Calculated properties

The (110) surface of Al2 C2 Nb3 in I4/mmm was studied in r2SCAN, where its surface energy γ equals 1.53 J/m2.
Within r2SCAN, Au1 Rh1 Sr2 in P21/m is found to have a reflectance at 450 nm of 48 %, a reflectance at 550 nm of 49 %, a reflectance at 633 nm of 48 % and a reflectance at 650 nm of 48 %.
Ni10Co7Fe6Si7O40 in P1 was studied in r2SCAN, where its mass density equals 5.28 g/cm3, its energy relative to competing phases equals 34 meV/atom and its E_coh equals 5.45 eV/atom.
Within r2SCAN, the (010) surface of Sr2TmBiO6 in P21/c is found to have a surface energy γ of 1.29 J/m2.
Fe3NiAl4 in P4/mmm was studied in r2SCAN, where its DOS at the Fermi level equals 0.30 per eV per atom.
Within r2SCAN with spin–orbit coupling, hole-type charge carriers in Mg1 N2 Zr1 in R-3m is found to have a thermopower at 600 K for a doping level of 1e+18 cm⁻³ of 721 μV K⁻¹, a thermopower at 600 K for a doping level of 1e+19 cm⁻³ of 523 μV K⁻¹, a thermopower at 600 K for a doping level of 1e+20 cm⁻³ of 326 μV K⁻¹ and a thermopower at 600 K for a doping level of 1e+21 cm⁻³ of 142 μV K⁻¹.
Within r2SCAN, Cu2 Er1 In1 in Fm-3m is found to have a K0 of 99 GPa.
Hg1 O2 in Pa-3 was studied in HSE06 (remark: without LO-TO splitting), where its highest optical phonon frequency at Γ equals 922 1/cm.
Cr4CP2 in P-62m was studied in r2SCAN, where its nearest-neighbour Cr–C distance equals 1.97 angstrom and its nearest-neighbour Cr–P distance equals 2.36 angstrom.
A F_O center (site 5 of 6) in Mg1 O4 Sn1 Zn1 in Cm (substitution level 1/16) was studied in r2SCAN, where its substitutional energy equals 0.14 eV.
F on O's site next to a vacancy of Sc in cubic Sc2O3 in Ia-3 was studied in HSE06, where its net spin magnetic moment ms at defect charge -2 equals 0 μB.
Within r2SCAN+SOC, an Ag_Cu center (site 2 of 2) in Cu2 I3 in Cc (substitution level 1/12) is found to have a mean density of states in a window of roughly ±0.4 eV centred on EF of 0.812 states/eV per atom.
the LaScO3/Bi0.5La0.5GaO3 heterojunction on a (001) KNbO3 substrate was studied in a dielectric-dependent hybrid with spin–orbit coupling, where its VBO (LaScO3 relative to Bi0.5La0.5GaO3) equals -0.618 eV, its theoretical band gap of LaScO3 equals 6.197 eV and its theoretical band gap of Bi0.5La0.5GaO3 equals 4.118 eV.
Within r2SCAN with spin–orbit coupling, Cs2 Hg1 I4 in P21/m is found to have a bandgap (r2SCAN, SOC included) of 2.08 eV.
Within r2SCAN+rVV10, Bi1 Sb1 Se2 Te1 in R3m is found to have a hole effective mass in the ab plane of 0.36 m_e and a mh* along c of 0.39 m_e.
Within HSE06, Cu2 Ge1 Mg1 Se4 in I-42m (with the lattice vectors of Cu2CdGeSe4) is found to have a theoretical minimum direct energy gap of 1.232 eV.
In0.25Al0.5625Ga0.1875P/Al0.6875Ga0.3125As0.125P0.875 on GaAs(001) was studied in HSE06 with spin–orbit coupling, where its CBO (Al0.6875Ga0.3125As0.125P0.875 relative to In0.25Al0.5625Ga0.1875P) equals -0.106 eV, its VBO (In0.25Al0.5625Ga0.1875P relative to Al0.6875Ga0.3125As0.125P0.875) equals -0.077 eV, its theoretical band gap of In0.25Al0.5625Ga0.1875P equals 2.016 eV and its theoretical band gap of Al0.6875Ga0.3125As0.125P0.875 equals 1.833 eV.
Fe1 Y1 in R-3m was studied in r2SCAN+rVV10, where its local magnetic moment on Y equals -0.23 μB and its local magnetic moment on Fe equals 2.22 μB.
Ba2 S2 Se2 Si1 in P21/m was studied in DD-RSH-CAM, where its theoretical electronic band gap equals 4.40 eV.
Within r2SCAN, Ir1 Li2 Si3 in P63/mmc is found to have an imaginary part of the interband dielectric function at 3 eV of 19 and an imaginary part of the interband dielectric function at 5 eV of 10.
Within r2SCAN with HSE06 band edges, a Br_S center in Ag3 P1 S4 in Pmn21 (Wyckoff position 4b at (0.22, 0.66, 0.57), most favourable chemical potential limit for the defect) is found to have an E_form (EF at midgap) of 1.26 eV.
C15H9Br3N2O2 in P1 was studied in r2SCAN+rVV10, where its nearest-neighbour H–O distance equals 1.03 angstrom, its nearest-neighbour C–H distance equals 1.08 angstrom, its nearest-neighbour C–O distance equals 1.22 angstrom, its nearest-neighbour C–N distance equals 1.30 angstrom, its dNN(C–C) equals 1.38 angstrom and its nearest-neighbour C–Br distance equals 1.88 angstrom.
Cu2In2SiS6 in Cc was studied in r2SCAN, where its vib. free energy (50 K) equals 39 meV/atom, its vib. free energy (100 K) equals 35 meV/atom, its vib. free energy (200 K) equals 16 meV/atom, its vib. free energy (298 K) equals -12 meV/atom, its vib. free energy (600 K) equals -140 meV/atom and its vib. free energy (1000 K) equals -368 meV/atom.
Within HISS, Sb1 Ti1 Zn2 in P4/mmm (remark: without LO-TO splitting) is found to have a highest optical phonon frequency at Γ of 233 1/cm.